Calculated properties

With r²SCAN, we obtain for orthorhombic Cu2BaS2 an elastic compliance constant s11 at T = 0 K of 16.2 1/TPa, an elastic compliance constant s22 at T = 0 K of 10.5 1/TPa, an elastic compliance constant s33 at T = 0 K of 10.3 1/TPa, an elastic compliance constant s12 at T = 0 K of -5.13 1/TPa, an elastic compliance constant s13 at T = 0 K of -5.23 1/TPa and an elastic compliance constant s23 at T = 0 K of -1.11 1/TPa.